Simulation summary

| Formula | Symmetry | Case | Theory | Heat of solution of the dopant [eV] | Heat of solution of the dopant at saturation [eV] | Change of volume by one atom of the dopant [Å³] | Binding energy of the dopant with a vacancy [eV] |
|---|---|---|---|---|---|---|---|
| NiPt15Si24 | P3m1, No. 156 | dilute Ni impurity | r2SCAN | -0.92 | 0.13 | -7.5 | -0.20 |